Calculated properties

MnSnTeO₆ (space group #150) was studied in r2SCAN+U, where its Curie-Weiss temperature θCW equals -27 K. Within DFT (PBEsol), LiSe (space group Immm) is found to have a N(E) within ~0.2 eV of EF of 0.268 states/eV per atom and an average electron speed at the Fermi level of 8.567 10⁵ m/s. Na2TlYI6 (space group R3) was studied in r2SCAN+rVV10, where its EFG Vzz (Tl) equals 2.24 ×10²¹ V/m², its Tl-site field-gradient asymmetry parameter equals 0.00, its EFG Vzz (Y) equals -0.24 ×10²¹ V/m² and its Y-site field-gradient asymmetry parameter equals 0.00. TiZn2Ge (space group P4/mmm) was studied in r2SCAN meta-GGA, where its density ρ equals 7.10 g cm⁻³, its energy relative to competing phases equals 25 meV atom⁻¹, its cohesive energy equals 3.18 eV atom⁻¹ and its DOS at the Fermi level equals 0.28 per eV per atom.